DFT results

Within r²SCAN+rVV10, Cs4AgBr3 [Cmmm] is found to have an electron effective mass of 0.70 m₀.
I4/mmm In(101) on P-3m1 SrMg2As2(0001) was studied in r²SCAN+rVV10 with HSE06 band edges (remark: this method failed a lab check: a barrier's change between two metals on one substrate), where its φ_Bn equals 0.953 eV and its φ_Bp equals 0.905 eV.
As measured, NaPuF4 (phase not stated) has a refractive index of 1.552 (middle principal value). Within r²SCAN shifted to the HSE06 gap, NaPuF4 [P4/mmm] is found to have a refractive index in the long-wavelength limit of 1.52, a high-frequency dielectric constant of 2.32, a RI at 589 nm of 1.53, a Δn(λ → ∞) of 0.024, a birefringence at 589 nm of 0.028 and an Abbe's number of 63.
U3O7F [Amm2] was studied in HSE06, where its calculated smallest direct gap equals 3.09 eV.
lead feldspar (PbAl2Si2O8) [C2/c] was studied in r²SCAN shifted to the HSE06 gap+SOC, where its n(589 nm) nearly ⊥ bc equals 1.71, its b-axis refractive index at 589 nm equals 1.72 and its refractive index n for 589 nm light polarised at 9° to the c axis equals 1.73.
Within HSE06, TlBi4F13 [I-4] is found to have a calculated smallest direct gap of 5.59 eV, a calculated band gap in the presence of spin-orbit coupling of 4.69 eV and a calculated E_g^dir (with SOC) of 4.76 eV.
Within r²SCAN+U and HSE06, tetragonal BiCoO3 (remark: signs depend on the cell's orientation) is found to have a piezoelectric strain constant d15 of 194 pC/N, a piezoelectric strain constant d31 of 2.7 pC/N and a piezoelectric strain constant d33 of 13.8 pC/N.
Within r²SCAN, Fe3Ir [R-3m] is found to have an ε_2^inter(3 eV) of 17 and an ε_2^inter(5 eV) of 7.0.
Within r²SCAN+rVV10, PtAsTe4 [C2/m] is found to have an electric field gradient V_zz at As of 3.59 ×10²¹ V/m², an EFG asymmetry (As) of 0.33, a magnitude of the As quadrupole coupling constant of 27.0 MHz and a highest zero-field quadrupole resonance frequency of the As nuclei of 13.7 MHz.
Within r²SCAN+rVV10, Y4InTe3 [Cmmm] is found to have a ρλ product along the least favorable axis of 27.8 ×10⁻¹⁶ Ω m².
Holes in ScSbSe3 [P21/m] was studied in HSE06+SOC, where its thermopower S with 1e+18 carriers/cm³ at 900 K equals 552 μV/K, its thermopower S with 1e+19 carriers/cm³ at 900 K equals 368 μV/K, its thermopower S with 1e+20 carriers/cm³ at 900 K equals 181 μV/K and its thermopower S with 1e+21 carriers/cm³ at 900 K equals 50 μV/K.
Within GGA-PBEsol, Pt3PdGe4 [Pm] (at the lattice parameters of Pt3NiGe4) is found to have a bulk elastic modulus of 198 GPa.
Na3WO4Cl [P4/nmm] was studied in vdW-DF2, where its formation energy from the elements equals -2.44 eV atom⁻¹.
Within r²SCAN+rVV10, chalcopyrite CuAlTe2(110) with a chalcopyrite AgGaTe2(110) overlayer is found to have an interfacial work of separation of 0.90 J m⁻², a minimum distance across the interface of 2.56 angstrom and a potential step due to the interface dipole of -0.05 eV.
Within r²SCAN, Au14ZnSn [P4/mmm] is found to have a gold 5d density of states at the Fermi energy per eV per gold atom of 0.094, a zinc 3d density of states at the Fermi energy per eV per zinc atom of 0.004, a tin 5s density of states at the Fermi energy per eV per tin atom of 0.17 and a tin 5p density of states at the Fermi energy per eV per tin atom of 0.44.
Within r²SCAN, VCu7Ru [Imm2] is found to have a formation energy from the elements of 0.09 eV atom⁻¹.